First-principles data

| formula | symmetry | case | functional | remark | result |
|---|---|---|---|---|---|
| C10H9Cl2N3Zn | P-1 | - | r2SCAN+rVV10 | - | mean Bader charge on zinc atoms 1.19 e; mean Bader charge on carbon atoms 0.30 e; mean Bader charge on nitrogen atoms -1.36 e; mean Bader charge on hydrogen atoms 0.14 e; mean Bader charge on chlorine atoms -0.68 e |
| hexagonal Mg2RhGe | P63/mmc, hexagonal | - | r2SCAN+rVV10, from the Fermi surface | - | directionally averaged Drude plasma energy 5.16 eV |
| monoclinic Zr4Nb2C3S3 | C2/c, monoclinic | - | DFT-r2SCAN | - | Zr 4d PDOS per atom integrated over occupied states 3.0; centroid of the occupied Zr 4d PDOS (E_F = 0) -3.88 eV; Nb 4d PDOS per atom integrated over occupied states 4.0; centroid of the occupied Nb 4d PDOS (E_F = 0) -3.64 eV; C 2p PDOS per atom integrated over occupied states 3.3; centroid of the occupied C 2p PDOS (E_F = 0) -4.03 eV |
| ZrSnTe4 | Cmc21 | sheet, 1 layer | r2SCAN+D3(BJ) | - | conduction band minimum below the vacuum level 3.96 eV |
| orthorhombic IrIn3 | Pnma, orthorhombic | evaluated at temperature T = 600 K | DFT-r2SCAN | metallic, and in good metals electrons carry most of the heat; the lattice part leaves out scattering by electrons, so may be too high | κ_lat (a axis) 1.1 W/m-K; lattice thermal conductivity along the b axis 1.3 W/m-K; lattice thermal conductivity along [001] 0.97 W/m-K |
| tetragonal La2IrPdAs2O2 | P-4m2, tetragonal | - | DFT-r2SCAN | - | wavelength of the reflectance dip 720 nm; R_min at the reflectivity dip 11 % |
| monoclinic Nb2NiAs | P21/m, monoclinic | - | DFT-HSE06 | - | volume per atom 15.1 Å3/atom |
| cubic MgNiPdAl | F-43m, cubic | - | DFT-r2SCAN | - | Ni-3d N(E_F) per eV per Ni atom 0.68; Pd-4d N(E_F) per eV per Pd atom 0.24; Al-3p N(E_F) per eV per Al atom 0.50 |
| orthorhombic MgI2·8H2O | Cmce, orthorhombic | - | r2SCAN+rVV10 | - | energy spacing of the two uppermost valence bands 0.00 eV |
| orthorhombic ZnInAsSe | Pmn21, orthorhombic | - | r2SCAN+rVV10 | - | formation enthalpy -0.56 eV per atom |
| orthorhombic SrIrIn3 | Pnma, orthorhombic | - | DFT-r2SCAN | - | mean Bader charge on strontium atoms 1.34 e; mean Bader charge on iridium atoms -1.46 e; mean Bader charge on indium atoms 0.04 e |
| orthorhombic CoHF3 | Pnma, orthorhombic | - | r2SCAN+U | - | compression modulus 24 GPa |